Calculated properties

[r2SCAN+rVV10] rhombohedral CsScSe2 (R-3m, No. 166): energy above hull = 0.0 meV/atom, cohesive energy = 4.46 eV/atom, density = 4.85 g/cm³
[DFT (r2SCAN)] Ca6ZrO8 (Fm-3m): energy above hull = 16 meV/atom, cohesive energy = 6.06 eV/atom, density = 3.51 g/cm³
[r2SCAN+rVV10] monoclinic Y4MnSe7 (Cm, No. 8): energy above hull = 22 meV/atom, cohesive energy = 5.27 eV/atom, density = 5.38 g/cm³
[r2SCAN+U] monoclinic CsCu3Zn2V2O10Cl (C2, No. 5): energy above hull = 11 meV/atom, density = 4.20 g/cm³
[DFT (r2SCAN)] BaSrInNbO6 (F-43m): energy above hull = 23 meV/atom, cohesive energy = 5.85 eV/atom, density = 6.27 g/cm³
[r2SCAN+rVV10] orthorhombic GaAlS3 (Cmc21, No. 36): energy above hull = 5 meV/atom, cohesive energy = 4.24 eV/atom, density = 3.28 g/cm³
[r2SCAN+rVV10] CaHBr (P4/nmm): energy above hull = 0.0 meV/atom, cohesive energy = 3.56 eV/atom, density = 3.47 g/cm³; vs experimental value: density = 3.41 g/cm³ (PbFCl type)
[DFT (r2SCAN)] BaYPuO6 (P-31c): energy above hull = 62 meV/atom, cohesive energy = 5.97 eV/atom, density = 5.93 g/cm³, formation energy with spin-orbit coupling = -3.105 eV/atom